Computed values

According to PBEsol, In5C3N (P63mc) has a unit cell volume of 297.3 Å³ and a number of atoms in the cell of 18.
According to HSE06, HgZn4SeTe4 (Cm) has a unit cell volume of 577.6 Å³ and a number of formula units Z of 2.